We ran derived from AMSET without the carriers' screening of phonons (r2SCAN's bands fitted to HSE06's, with spin-orbit coupling), and from the phonons' Boltzmann equation (r2SCAN+rVV10) on monoclinic ThCu2Sr2Se5 (space group C2/m, monoclinic) and found that its figure of merit zT at 600 K and optimal hole doping, with κ_l scaled from its 300 K value is 0.314.
When trigonal InBaGeH (space group P3m1, trigonal) is calculated with derived from AMSET without the carriers' screening of phonons (r2SCAN's bands fitted to HSE06's, with spin-orbit coupling), and from the phonons' Boltzmann equation (r2SCAN), the figure of merit zT at 600 K and optimal hole doping, with κ_l scaled from its 300 K value is 0.245.
We ran derived from AMSET without the carriers' screening of phonons (r2SCAN's bands fitted to HSE06's, with spin-orbit coupling), and from the phonons' Boltzmann equation (r2SCAN+rVV10) on orthorhombic Pd3K2Se4 (space group Fddd, orthorhombic) and found that its figure of merit zT at 600 K and optimal hole doping, with κ_l scaled from its 300 K value is 0.55.